DFT results

crystal  symmetry  method  remark  result
L21 Au2ErIn  -  r²SCAN  4f levels left out  ΔE_hull 0.0 meV atom⁻¹; total density of states (TDOS) at E_F 0.38 per eV per atom; unrenormalised electronic heat capacity coefficient 3.64 mJ/(mol K²); theoretical density 13.69 g/cm^3; ΔE_f with SOC -0.785 eV atom⁻¹
CCoRu2Sc  P4/mmm  r²SCAN  -  ΔE_hull 12 meV atom⁻¹; cohesion energy 6.08 eV atom⁻¹; total density of states (TDOS) at E_F 0.40 per eV per atom; unrenormalised electronic heat capacity coefficient 4.75 mJ/(mol K²); theoretical density 8.36 g/cm^3
La2Pd4GeAs3  P-4m2  r²SCAN  -  ΔE_hull 39 meV atom⁻¹; cohesion energy 4.67 eV atom⁻¹; total density of states (TDOS) at E_F 0.38 per eV per atom; unrenormalised electronic heat capacity coefficient 8.9 mJ/(mol K²); theoretical density 8.48 g/cm^3
Cu5Sc  P6/mmm  r²SCAN  -  ΔE_hull 33 meV atom⁻¹; cohesion energy 4.05 eV atom⁻¹; total density of states (TDOS) at E_F 0.51 per eV per atom; unrenormalised electronic heat capacity coefficient 7.20 mJ/(mol K²); theoretical density 7.34 g/cm^3
In3Ir2Y2Zr  Amm2  r²SCAN  -  ΔE_hull 64 meV atom⁻¹; cohesion energy 5.15 eV atom⁻¹; total density of states (TDOS) at E_F 0.53 per eV per atom; unrenormalised electronic heat capacity coefficient 10.00 mJ/(mol K²); theoretical density 9.42 g/cm^3; ΔE_f with SOC -0.724 eV atom⁻¹
Ni2ScSn  P63/mmc  r²SCAN  -  ΔE_hull 12 meV atom⁻¹; cohesion energy 4.67 eV atom⁻¹; total density of states (TDOS) at E_F 0.33 per eV per atom; unrenormalised electronic heat capacity coefficient 3.08 mJ/(mol K²); theoretical density 7.56 g/cm^3; ΔE_f with SOC -0.525 eV atom⁻¹
ordered Ba0.625Ca0.375  P4/mmm  r²SCAN  -  ΔE_hull 13 meV atom⁻¹; cohesion energy 2.04 eV atom⁻¹; total density of states (TDOS) at E_F 0.72 per eV per atom; unrenormalised electronic heat capacity coefficient 1.70 mJ/(mol K²); theoretical density 2.89 g/cm^3
anti-Th3P4-type La4Sb3  -  ab initio molecular dynamics (r²SCAN+rVV10, at a learned potential's melting point)  -  enthalpy of fusion from ab initio molecular dynamics 207.9 kJ/mol; ΔV_fus/V_solid 7.1 %; volume of the solid at the calculated melting point from ab initio molecular dynamics 35.94 Å3/atom; AIMD liquid density at the calculated melting point 5.67 g/cm^3; average atomic diffusion coefficient in the melt at the calculated melting point (AIMD) 1.9 10⁻⁵ cm²/s; electronic density of states at the Fermi energy, N(E_F), in the molten state at the predicted melting temperature (ab initio MD) 0.89 per eV and atom
ordered LaIr2Sn1.5Ge0.5  P-4m2  r²SCAN  -  ΔE_hull 50 meV atom⁻¹; cohesion energy 5.69 eV atom⁻¹; total density of states (TDOS) at E_F 0.54 per eV per atom; unrenormalised electronic heat capacity coefficient 6.35 mJ/(mol K²); theoretical density 11.54 g/cm^3; ΔE_f with SOC -0.675 eV atom⁻¹
Cr2S4Zr  C2/m  r²SCAN  -  heat capacity at constant volume (50 K) 26.6 J/(mol K); heat capacity at constant volume (100 K) 83.3 J/(mol K); heat capacity at constant volume (200 K) 140.0 J/(mol K); heat capacity at constant volume (298 K) 157.5 J/(mol K); heat capacity at constant volume (600 K) 170.1 J/(mol K); heat capacity at constant volume (1000 K) 172.9 J/(mol K)
Si2V2W  P4/mbm  r²SCAN  -  ΔE_hull 97 meV atom⁻¹; cohesion energy 5.73 eV atom⁻¹; total density of states (TDOS) at E_F 0.69 per eV per atom; unrenormalised electronic heat capacity coefficient 8.10 mJ/(mol K²); theoretical density 8.50 g/cm^3; ΔE_f with SOC -0.397 eV atom⁻¹
Cu2P2U  P-3m1  r²SCAN  -  ΔE_hull 0.0 meV atom⁻¹; total density of states (TDOS) at E_F 0.28 per eV per atom; unrenormalised electronic heat capacity coefficient 3.35 mJ/(mol K²); theoretical density 8.40 g/cm^3; ΔE_f with SOC -0.739 eV atom⁻¹